Computed values

monoclinic Cu2HfS2Se (space group C2/m, No. 12) by r2SCAN => electron mass (along b) 0.33 m_e, electron mass (at 12° from [101]) 1.1 m_e, electron mass (at 25° from c) 2.2 m_e
trigonal MgO6SiTe (space group P-31c, No. 163) by r2SCAN => electron mass (in the ab plane) 0.45 m_e, electron mass (along c) 0.79 m_e
SrSiO3 (space group P-1) by r2SCAN => electron mass (at 33° from b) 0.45 m_e, electron mass (at 38° from the normal to the bc plane) 0.51 m_e, electron mass (at 21° from the normal to the ab plane) 0.52 m_e
monoclinic F5Ge2O (space group C2/m, No. 12) by r2SCAN => electron mass (along b) 0.47 m_e, electron mass (at 11° from a) 0.57 m_e, electron mass (at 11° from the normal to the ab plane) 0.79 m_e
triclinic C10H8CdClN3O2 (space group P-1, No. 2) by r²SCAN+rVV10 => electron mass (at 14° from b) 1.5 m_e, electron mass (at 16° from the normal to the bc plane) 4.7 m_e, electron mass (at 7° from c) 15 m_e
monoclinic As2Cl8Rb (space group C2/m, No. 12) by r²SCAN+rVV10 => electron mass (at 18° from [101]) 4.2 m_e, electron mass (along b) 23 m_e, electron mass (at 6° from [10−1]) 49 m_e
monoclinic ordered Hg0.5Cd0.5Te (space group Cm, No. 8) by r²SCAN+rVV10 => electron mass (at 28° from the normal to the ab plane) 0.041 m_e, electron mass (along b) 0.041 m_e, electron mass (at 28° from a) 0.043 m_e
BN (space group P63/mmc) by r²SCAN+rVV10 => electron mass (in the ab plane) 0.42 m_e, electron mass (along c) 0.81 m_e
monoclinic Cl7Cu2Pb2 (space group C2/m, No. 12) by r²SCAN+rVV10 => electron mass (along [10−1]) 0.69 m_e, electron mass (at 19° from [101]) 2.1 m_e, electron mass (along b) 23 m_e
CoPtCl6 (space group C2/c) by r²SCAN+U+rVV10 => electron mass (along c) 3.2 m_e, electron mass (along a) 6.6 m_e, electron mass (along b) 6.8 m_e
orthorhombic lanthanum disulphide by r2SCAN => electron mass (along a) 0.37 m_e, electron mass (along c) 0.41 m_e, electron mass (along b) 0.63 m_e
triclinic trizinc dicitrate dihydrate (C12H14O16Zn3) (space group P-1, No. 2) by r²SCAN+rVV10 => electron mass (at 8° from [1−1−1]) 4.2 m_e, electron mass (at 24° from [11−1]) 6.6 m_e, electron mass (at 17° from a) 12 m_e
KAg2NbBr8 (space group P-1) by r²SCAN+rVV10 => electron mass (at 9° from the normal to the bc plane) 0.59 m_e, electron mass (at 5° from [011]) 0.83 m_e, electron mass (at 20° from [01−1]) 1.8 m_e
tetragonal ordered RbCaAs0.5P0.5 (space group P4mm, No. 99) by r²SCAN+rVV10 => electron mass (in the ab plane) 0.26 m_e, electron mass (along c) 0.38 m_e
monoclinic Bi2F8Fe (space group C2/m, No. 12) by r²SCAN+U => electron mass (at 23° from [10−1]) 0.82 m_e, electron mass (along b) 1.8 m_e, electron mass (at 18° from [101]) 2.0 m_e
tetragonal Cd4CoPo5 (space group I-4, No. 82) by r²SCAN+rVV10 => electron mass (in the ab plane) 0.083 m_e, electron mass (along c) 0.091 m_e
tetragonal BeGa2Te4 (space group I-4, No. 82) by r²SCAN+rVV10 => electron mass (in the ab plane) 0.32 m_e, electron mass (along c) 1.1 m_e
Ge-fresnoite (barium titanium germanate) (space group P4bm, No. 100) by r2SCAN => electron mass (in the ab plane) 3.0 m_e, electron mass (along c) 12 m_e
monoclinic ordered PbZr0.5Ti0.5O3 (space group Cm, No. 8) by r2SCAN => electron mass (along c) 1.2 m_e, electron mass (along b) 2.1 m_e, electron mass (along a) 2.4 m_e
monoclinic Cu2Se2TeZr (space group C2/m, No. 12) by r2SCAN => electron mass (along b) 0.34 m_e, electron mass (at 12° from the normal to the bc plane) 1.2 m_e, electron mass (at 12° from c) 2.2 m_e
monoclinic Cl3FMn2 (space group C2/m, No. 12) by r²SCAN+U+rVV10 => electron mass (along b) 0.84 m_e
orthorhombic Ag2Cs2Po4Zr (space group C222, No. 21) by r²SCAN+rVV10 => electron mass (along a) 0.48 m_e, electron mass (along c) 0.74 m_e, electron mass (along b) 1.2 m_e
rhombohedral ErRbS2 (space group R-3m, No. 166) by r²SCAN+rVV10 => electron mass (in the ab plane) 0.47 m_e, electron mass (along c) 0.65 m_e
K3Fe2Se4 (space group Pnma) by r²SCAN+rVV10 => electron mass (along b) 4.7 m_e, electron mass (along a) 10 m_e, electron mass (along c) 13 m_e
KFeBr3 (space group Pnma) by r²SCAN+U+rVV10 => electron mass (along b) 10 m_e
monoclinic C16H10Cl2N2O4 (space group P2_1/c, No. 14) by r²SCAN+rVV10 => electron mass (along b) 3.2 m_e, electron mass (along a) 4.8 m_e, electron mass (normal to the ab plane) 25 m_e
12H-Ba6Cr2Na2O17Ru2 by r2SCAN => electron mass (in the ab plane) 7.7 m_e
tetragonal ordered Rb0.5K0.5NaTe (space group P4mm, No. 99) by r²SCAN+rVV10 => electron mass (in the ab plane) 0.26 m_e, electron mass (along c) 0.24 m_e
monoclinic AgAuCl6K2 (space group C2/m, No. 12) by r²SCAN+rVV10 => electron mass (along b) 0.23 m_e, electron mass (at 2° from a) 0.46 m_e, electron mass (at 2° from the normal to the ab plane) 33 m_e
orthorhombic HPdRb (space group Cmcm, No. 63) by r2SCAN => electron mass (along a) 0.38 m_e, electron mass (along b) 0.66 m_e, electron mass (along c) 0.99 m_e
monoclinic Na2O3Pb2 (space group C2/m, No. 12) by r²SCAN+rVV10 => electron mass (along b) 0.42 m_e, electron mass (normal to the ab plane) 1.1 m_e, electron mass (along a) 1.7 m_e
RbBeInCl4 (space group P21/m) by r²SCAN+rVV10 => electron mass (along b) 1.5 m_e, electron mass (at 4° from the normal to the ab plane) 1.8 m_e, electron mass (at 4° from a) 4.8 m_e